Simulation summary

## manganese gallium plutonium oxide (MnGa2PuO8) [Cmmm, #65]
r2SCAN shifted to the HSE06 gap results
calculated excess of the optical onset over the energy gap: 0.24 eV
direct absorption edge (α = 10 μm⁻¹): 2.97 eV
linear absorption coefficient (direct transitions, 589 nm): 0.91 per μm
theoretical maximum power conversion efficiency of a 0.5 μm thick solar cell from direct absorption: 17.0 %

## barium tungsten nitride (BaWN3) [P1, #1]
r2SCAN shifted to the HSE06 gap results
calculated excess of the optical onset over the energy gap: 0.13 eV
direct absorption edge (α = 10 μm⁻¹): 2.52 eV
linear absorption coefficient (direct transitions, 589 nm): 0.00 per μm
theoretical maximum power conversion efficiency of a 0.5 μm thick solar cell from direct absorption: 12.3 %

## Nb3SeI4Br3 [P3m1]
r2SCAN+rVV10 shifted to the HSE06 gap results
calculated excess of the optical onset over the energy gap: 0.00 eV
direct absorption edge (α = 10 μm⁻¹): 1.71 eV
linear absorption coefficient (direct transitions, 589 nm): 13 per μm
theoretical maximum power conversion efficiency of a 0.5 μm thick solar cell from direct absorption: 32.1 %

## Ba4Sn3MoO12 [I4/mmm]
r2SCAN+U shifted to the HSE06 gap results
calculated excess of the optical onset over the energy gap: 1.50 eV
direct absorption edge (α = 10 μm⁻¹): 4.07 eV
linear absorption coefficient (direct transitions, 589 nm): 0.038 per μm
theoretical maximum power conversion efficiency of a 0.5 μm thick solar cell from direct absorption: 2.7 %

## RbGeBr3 [R3m, #160]
r2SCAN+rVV10 shifted to the HSE06 gap results
calculated excess of the optical onset over the energy gap: 0.11 eV
direct absorption edge (α = 10 μm⁻¹): 2.28 eV
linear absorption coefficient (direct transitions, 589 nm): 7.8 per μm
theoretical maximum power conversion efficiency of a 0.5 μm thick solar cell from direct absorption: 30.2 %

## Cs2GdYTe4 [P-3m1]
r2SCAN+rVV10 shifted to the HSE06 gap results
calculated excess of the optical onset over the energy gap: 0.54 eV
direct absorption edge (α = 10 μm⁻¹): 2.82 eV
linear absorption coefficient (direct transitions, 589 nm): 0.19 per μm
theoretical maximum power conversion efficiency of a 0.5 μm thick solar cell from direct absorption: 12.5 %

## TiVF6 [R-3]
r2SCAN+U shifted to the HSE06 gap results
calculated excess of the optical onset over the energy gap: 0.01 eV
direct absorption edge (α = 10 μm⁻¹): 1.41 eV

## actinium aluminum iridium oxide (AcAlIrO6) [P312, #149]
r2SCAN shifted to the HSE06 gap results
calculated excess of the optical onset over the energy gap: 0.03 eV
direct absorption edge (α = 10 μm⁻¹): 2.24 eV
linear absorption coefficient (direct transitions, 589 nm): 7.1 per μm
theoretical maximum power conversion efficiency of a 0.5 μm thick solar cell from direct absorption: 23.3 %

## K2Mg3SiAs4 [C222]
r2SCAN+rVV10 shifted to the HSE06 gap results
calculated excess of the optical onset over the energy gap: 0.57 eV
direct absorption edge (α = 10 μm⁻¹): 2.34 eV
linear absorption coefficient (direct transitions, 589 nm): 0.34 per μm
theoretical maximum power conversion efficiency of a 0.5 μm thick solar cell from direct absorption: 13.8 %

## La4N2Te3 [C2/m]
r2SCAN+rVV10 shifted to the HSE06 gap results
calculated excess of the optical onset over the energy gap: 0.52 eV
direct absorption edge (α = 10 μm⁻¹): 2.05 eV
linear absorption coefficient (direct transitions, 589 nm): 9.4 per μm
theoretical maximum power conversion efficiency of a 0.5 μm thick solar cell from direct absorption: 16.9 %

## K3CrPu2Se6 [C2/m]
r2SCAN+rVV10 shifted to the HSE06 gap results
calculated excess of the optical onset over the energy gap: 0.23 eV
direct absorption edge (α = 10 μm⁻¹): 1.79 eV
linear absorption coefficient (direct transitions, 589 nm): 15 per μm
theoretical maximum power conversion efficiency of a 0.5 μm thick solar cell from direct absorption: 24.7 %

## sodium yttrium plutonium bromide (NaYPuBr6) [P-31c, #163]
r2SCAN+rVV10 shifted to the HSE06 gap results
calculated excess of the optical onset over the energy gap: 0.07 eV
direct absorption edge (α = 10 μm⁻¹): 1.65 eV
linear absorption coefficient (direct transitions, 589 nm): 6.7 per μm
theoretical maximum power conversion efficiency of a 0.5 μm thick solar cell from direct absorption: 30.0 %

## rubidium copper mercury chloride (Rb2Cu2HgCl6) [C2/m, #12]
r2SCAN+rVV10 shifted to the HSE06 gap results
calculated excess of the optical onset over the energy gap: 0.25 eV
direct absorption edge (α = 10 μm⁻¹): 2.37 eV
linear absorption coefficient (direct transitions, 589 nm): 5.8 per μm
theoretical maximum power conversion efficiency of a 0.5 μm thick solar cell from direct absorption: 22.8 %

## Ta2VSe2S4 [Cm, #8]
r2SCAN+rVV10 shifted to the HSE06 gap results
calculated excess of the optical onset over the energy gap: 0.01 eV
direct absorption edge (α = 10 μm⁻¹): 1.06 eV
linear absorption coefficient (direct transitions, 589 nm): 15 per μm
theoretical maximum power conversion efficiency of a 0.5 μm thick solar cell from direct absorption: 31.3 %

## silver indium sulfide (AgInS2) [R3m, #160]
r2SCAN shifted to the HSE06 gap results
calculated excess of the optical onset over the energy gap: 0.32 eV
direct absorption edge (α = 10 μm⁻¹): 3.04 eV
linear absorption coefficient (direct transitions, 589 nm): 3.1 per μm
theoretical maximum power conversion efficiency of a 0.5 μm thick solar cell from direct absorption: 20.4 %

## rubidium copper chloride (RbCuCl4) [C2/c, #15]
r2SCAN+rVV10 shifted to the HSE06 gap results
calculated excess of the optical onset over the energy gap: 0.05 eV
direct absorption edge (α = 10 μm⁻¹): 2.18 eV
linear absorption coefficient (direct transitions, 589 nm): 3.6 per μm
theoretical maximum power conversion efficiency of a 0.5 μm thick solar cell from direct absorption: 23.9 %